Task: estimate the HSE06+D3(BJ) result for Br4Ca2CdI2 (C2/m).
Answer: incompressibility 18 GPa

Task: estimate the r2SCAN+rVV10 with HSE06 band edges result for the point defect Ga_{i} in ordered Ga0.875Al0.125Sb (F-43m) (remark: further charges may be stable).
Answer: ε(+/0) − Ev 0.92 eV and Ec − ε(+/0) 0.01 eV